Simulation summary

Formula; Space group; Method; C_abs/V of a small sphere in water (400–700 nm) [μm²/μm³]; C_abs/V of a small sphere in water (700–1350 nm) [μm²/μm³]
ScNi₅; #216; DFT (r2SCAN); 16; 3.6